DFT results

compound, method, cell volume V (4 atoms) [Å³]
face-centered cubic platinum, r2SCAN, 61.17